Q: What does r2SCAN give for CrNiGe (P-62m)?
A: The Ge 4p orbital occupancy per atom is 3.2 and the Ge 4p-band center vs. EF (occupied states) is -3.94 eV.

Q: What does SCAN+rVV10 give for Te2P2Se (C2/m)?
A: The volume per atom is 24.4 Å³/atom.

Task: estimate the r2SCAN result for pseudobrookite-type Ga2TiO5.
Answer: compression modulus 188 GPa

Task: estimate the r2SCAN+rVV10 result for Ba2AlBiAs (P2_1/m).
Answer: shear modulus μ 13.3 GPa, Young's modulus (Y) 34.1 GPa, lateral contraction ratio ν 0.28, density 5.37 g/cm^3, bulk modulus −V(∂P/∂V) 25.2 GPa and AU 0.48

Task: estimate the r2SCAN result for Sr2V2O7 (C2/m).
Answer: mean force-constant self-term for Sr 114 N/m, mean force-constant self-term for V 801 N/m and mean force-constant self-term for O 239 N/m

Task: estimate the r2SCAN+rVV10 result for AuRuTe4 (P2/m).
Answer: density of states at the Fermi energy 0.38 per eV per atom

Task: estimate the r2SCAN+U result for Li2Fe2Mo3O12 (Pbcn).
Answer: mean Bader effective charge QB of Li 0.91 e, mean Bader effective charge QB of Fe 1.59 e, mean Bader effective charge QB of Mo 2.78 e and mean Bader effective charge QB of O -1.11 e

Q: What does r2SCAN give for Fe2Pd3Pt4 (C2/m)?
A: The computed band gap is 0.00 eV.

Q: What does SOGGA give for a neutral lanthanum monovacancy in LaCo (P6_3/mmc) (simulation box of 32 atoms)?
A: The mean density of states in a window of roughly ±0.4 eV centred on EF is 0.793 states/eV per atom, the spin polarisation in the vicinity of the Fermi level is -9.82 % and the largest single-site spin moment (m_max) is 0.745 μ_B.

Task: estimate the r2SCAN+rVV10 result for C5H12MgN2O9 (P-1).
Answer: N 2p orbital occupancy per atom 3.7, nitrogen 2p band centre (filled states only, valence band top at zero) -4.84 eV, H 1s orbital occupancy per atom 0.4, hydrogen 1s band centre (filled states only, valence band top at zero) -7.47 eV, C 2p orbital occupancy per atom 2.1 and carbon 2p band centre (filled states only, valence band top at zero) -5.70 eV

Q: What does r2SCAN with HSE06 band edges give for Li vacancy in Li3BN2 (P21/c) (site 4e at 0.25 0.51 0.12) (remark: further charges may be stable)?
A: The unpaired electron number in the q = 0 state is 1 and the unpaired electron number in the q = -1 state is 0.00.

Task: estimate the r2SCAN result for NbVAl6 (P4/mmm).
Answer: reflectivity for light of wavelength 450 nm 58 %, reflectivity for light of wavelength 550 nm 55 %, reflectivity for light of wavelength 633 nm 53 % and reflectivity for light of wavelength 650 nm 53 %

Q: What does PET-OMat-S (machine-learned potential) give for Y3MoRu4 (P4/mmm)?
A: The elastic stiffness coefficient c44 is 38.38 GPa, the isotropic Poisson ratio (VRH) is 0.333, the polycrystalline P-wave velocity is 4.747 km/s, the polycrystalline shear wave velocity is 2.377 km/s and the Debye temperature ΘD from the average sound velocity is 300.4 K.

Task: estimate the r2SCAN result for K4NaU3O12 (Im-3m).
Answer: CIE L* 44, CIELAB red-green coordinate a* 0.00, CIELAB yellow-blue coordinate b* -4 and CIE 1976 a,b chroma 4

Q: What does r2SCAN give for Al4C2SeS (Pc)?
A: The shear modulus μ is 70 GPa and the Young's modulus (Y) is 174 GPa.

Q: What does r2SCAN with HSE06 band edges give for nitrogen incorporated on the oxygen sublattice in α-spodumene (LiAlSi2O6) (8f position, fractional coordinates 0.11, 0.42, 0.14, synthesis conditions most favouring the defect) (remark: further charges may be stable)?
A: The E_form at the VBM (q = 0) is 2.63 eV and the E_form at the VBM (q = -1) is 5.46 eV.

Task: estimate the r2SCAN result for Nb4Rh5Zn (P4/mmm).
Answer: density of states at the Fermi energy 0.76 per eV per atom

Q: What does HSE06 give for MgNiBr4 (R-3m)?
A: The computed direct gap Eg^dir is 3.81 eV.

Q: What does PBEsol+DMFT give for In3CrNi2O6 (C2/m)?
A: The largest screened d-shell local moment in the paramagnetic phase is 1.738 μ_B and the largest instantaneous d-shell magnetic moment is 2.008 μ_B.

Task: estimate the r2SCAN result for Co3AlSi5 (Imm2).
Answer: shear modulus μ 61 GPa and Young's modulus (Y) 165 GPa

Q: What does r2SCAN give for Zr2Rh3Sn2 (R3m)?
A: The worst-axis ρ0λ is 38.3 ×10⁻¹⁶ Ω m² and the spin polarization of the current is 100 %.

Q: What does DD-r2SCANH give for RbPbIrH6 (P3m1)?
A: The computed band gap is 3.52 eV.

Q: What does HSE06 give for a neutral silicon monovacancy (site 4 of 6) in NbSi3C4 (Pm) (relative to the pure elements, supercell of 32 atoms) (remark: doubtful: it includes the strain energy of another functional's geometry)?
A: The ΔEf is 4.24 eV.

Task: estimate the r2SCAN with spin–orbit coupling result for holes in Mg4TiN4 (P-1).
Answer: maximum power factor divided by relaxation time at 300 K 12 ×10¹⁰ W/(m K² s), maximum power factor divided by relaxation time at 600 K 18 ×10¹⁰ W/(m K² s) and maximum power factor divided by relaxation time at 900 K 21 ×10¹⁰ W/(m K² s)

Q: What does r2SCAN with HSE06 band edges give for fluorine incorporated on the sulfur sublattice in AgCuIn2S4 (I-42m) (at the chemical potential limit most favorable to the defect)?
A: The formation energy with the Fermi level at midgap is 0.93 eV.

Task: estimate the r2SCAN+D4 result for cubic Laves phase ScCo2.
Answer: Sc spin moment 0.42 μ_B and Co spin moment 1.51 μ_B

Q: What does r2SCAN give for Rh5Al2Si (Pbam)?
A: The reflectivity for light of wavelength 450 nm is 60 %, the reflectivity for light of wavelength 550 nm is 60 %, the reflectivity for light of wavelength 633 nm is 58 % and the reflectivity for light of wavelength 650 nm is 58 %.

Q: What does r2SCAN+rVV10 shifted to the HSE06 gap give for MgSnAsP (Cc)?
A: The computed E_onset − Eg is 0.13 eV, the direct absorption onset at α = 10 μm⁻¹ is 2.52 eV, the direct contribution to the absorption coefficient at 589 nm is 3.8 per μm and the ideal solar conversion efficiency of a 0.5 micron thick PV cell without phonon-assisted absorption is 25.3 %.

Task: estimate the HSE06 with spin–orbit coupling result for KLi2As (Pmmn).
Answer: intrinsic Seebeck coefficient at 900 K -292 μV K⁻¹

Task: estimate the r2SCAN result for Ni13Ir3 (Amm2).
Answer: compression modulus 234 GPa

Task: estimate the SCAN+rVV10 result for MgPbSe2 (Pmn21).
Answer: computed smallest valence-to-conduction band gap at the same k-point 1.522 eV

Task: estimate the r2SCAN result for La4Zn3Ge (P4/mmm).
Answer: real part of the relative permittivity at 633 nm -3.2 and ε2 at 633 nm 22